1. Bi2Se2S (R3m, no. 160): r2SCAN+rVV10 and r2SCAN maximum longitudinal piezoelectric coefficient e33* 0.34 C/m², maximum longitudinal piezoelectric strain coefficient 10.7 pC/N, maximum shear piezoelectric response d_shear 20.2 pC/N, magnitude of the hydrostatic piezoelectric coefficient dh 6.0 pC/N, maximum g33 over all directions 53.9 mV m/N, maximum thickness-mode electromechanical coupling coefficient k_t² 1.1 %
2. zinc-blende MgSe (F-43m): r2SCAN+rVV10 and r2SCAN maximum longitudinal piezoelectric coefficient e33* 0.28 C/m², maximum longitudinal piezoelectric strain coefficient 5.5 pC/N, maximum shear piezoelectric response d_shear 9.5 pC/N, magnitude of the hydrostatic piezoelectric coefficient dh 0.0 pC/N, maximum g33 over all directions 90.1 mV m/N, maximum thickness-mode electromechanical coupling coefficient k_t² 1.6 %
3. magnesium hafnate (R3c, no. 161): r²SCAN maximum longitudinal piezoelectric coefficient e33* 0.45 C/m², maximum longitudinal piezoelectric strain coefficient 3.1 pC/N, maximum shear piezoelectric response d_shear 7.4 pC/N, magnitude of the hydrostatic piezoelectric coefficient dh 3.2 pC/N, maximum g33 over all directions 21.1 mV m/N, maximum thickness-mode electromechanical coupling coefficient k_t² 0.4 %
4. chalcopyrite silver gallium selenide (I-42d, no. 122): r2SCAN+rVV10 and r2SCAN maximum longitudinal piezoelectric coefficient e33* 0.29 C/m², magnitude of the hydrostatic piezoelectric coefficient dh 0.0 pC/N, maximum thickness-mode electromechanical coupling coefficient k_t² 1.0 %, maximum e31,f 0.43 C/m²
5. LaYCu2O2Se2 (P4mm, no. 99): r²SCAN maximum longitudinal piezoelectric coefficient e33* 0.58 C/m², maximum longitudinal piezoelectric strain coefficient 13.3 pC/N, maximum shear piezoelectric response d_shear 33.7 pC/N, magnitude of the hydrostatic piezoelectric coefficient dh 1.5 pC/N, maximum g33 over all directions 70.6 mV m/N, maximum thickness-mode electromechanical coupling coefficient k_t² 1.5 %
6. Nb3O5 (Cc, no. 9): PBEsol+U maximum longitudinal piezoelectric coefficient e33* 0.79 C/m², maximum longitudinal piezoelectric strain coefficient 6.2 pC/N, maximum shear piezoelectric response d_shear 13.0 pC/N, magnitude of the hydrostatic piezoelectric coefficient dh 2.1 pC/N, maximum g33 over all directions 46.0 mV m/N, maximum thickness-mode electromechanical coupling coefficient k_t² 1.4 %
7. RbIO2F2 (Pca21): r²SCAN maximum longitudinal piezoelectric coefficient e33* 0.50 C/m², maximum longitudinal piezoelectric strain coefficient 22.3 pC/N, maximum shear piezoelectric response d_shear 26.6 pC/N, magnitude of the hydrostatic piezoelectric coefficient dh 10.7 pC/N, maximum g33 over all directions 396 mV m/N, maximum thickness-mode electromechanical coupling coefficient k_t² 13.6 %
8. Ag2HgGeTe3S (Cm): r2SCAN+rVV10 and r2SCAN maximum longitudinal piezoelectric coefficient e33* 0.85 C/m², maximum longitudinal piezoelectric strain coefficient 50.0 pC/N, maximum shear piezoelectric response d_shear 72.6 pC/N, magnitude of the hydrostatic piezoelectric coefficient dh 9.7 pC/N, maximum g33 over all directions 281 mV m/N, maximum thickness-mode electromechanical coupling coefficient k_t² 11.0 %